Computed values

[r2SCAN+rVV10] tetragonal UBa2S6 [P4_2/nmc], pair of Ba_U and U_Ba antisite defects, charge: 0: defect formation energy E_form of a closely spaced antisite pair = 2.39 eV
[r²SCAN] monoclinic La5B2N6 [C2/m], pair of B_La and La_B antisite defects, charge: 0 (remark: ends as another defect, in which an exchanged atom lies far from the site that it was given): defect formation energy E_form of a closely spaced antisite pair = 8.43 eV